| Compound | Space group | Method | Result |
|---|---|---|---|
| CsTa3O6(SeO3)2 | P-3m1 | BEEF-vdW | volume of the unit cell 299.0 Å³; number of formula units Z 1 |
| SrErAgSe3 | Cmcm | r2SCAN+rVV10 | unit cell volume 596.6 Å³; number of atoms in the cell 24 |
| SnSi3C4 | P-43m | PET-OMat-S (machine-learned potential) | unit cell volume 94.34 Å³; number of formula units Z 1; volume per atom 11.79 Å³ |
| K2SiF2Cl4 | C2/m | SevenNet-0 (machine-learned potential) | volume of the unit cell (Z = 2) 453.1 Å³; volume per atom 25.17 Å³ |